First-principles data

At the r2SCAN+SOC level, Mg₃VI₈ [R3̄m] shows a MCA constant of 0.0065 MJ/m³ and a magnetic anisotropy ΔE of 0.017 meV per magnetic atom.
According to r2SCAN+SOC, Ti₂CrAu [P4/mmm] has a MCA constant of 2.00 MJ/m³ and a magnetic anisotropy ΔE of 0.77 meV per magnetic atom.
At the r2SCAN+SOC level, VCrCo [P4/nmm] shows a MCA constant of -1.11 MJ/m³ and a magnetic anisotropy ΔE of -0.084 meV per magnetic atom.
According to r2SCAN+SOC, KCrAlH₆ [P6̄m2] has a MCA constant of -0.54 MJ/m³ and a magnetic anisotropy ΔE of -0.33 meV per magnetic atom.
At the r2SCAN+SOC level, CsMnIO₆ [P312] shows a MCA constant of 0.069 MJ/m³ and a magnetic anisotropy ΔE of 0.065 meV per magnetic atom.
According to r2SCAN+SOC, Zr2FeIr3 [R-3m] has a MCA constant of 7.33 MJ/m³ and a magnetic anisotropy ΔE of 4.5 meV per magnetic atom.
According to r2SCAN+SOC, Fr₂KMn₂F₇ [I4/mmm] has a MCA constant of 0.034 MJ/m³ and a magnetic anisotropy ΔE of 0.023 meV per magnetic atom.
At the r2SCAN+SOC level, CaMnAs₂ [P4/nmm] shows a MCA constant of 0.34 MJ/m³ and a magnetic anisotropy ΔE of 0.18 meV per magnetic atom.
At the r2SCAN+SOC level, Mg3MnPd12 [P4/mmm] shows a MCA constant of -0.11 MJ/m³, a magnetic anisotropy ΔE of -0.17 meV per magnetic atom and a spin contribution to the magnetization of 0.25 T.
According to r2SCAN+SOC, Cr₄SbSe₈ [R3̄m] has a MCA constant of -2.27 MJ/m³, a magnetic anisotropy ΔE of -1.1 meV per magnetic atom and a spin contribution to the magnetization of 0.43 T.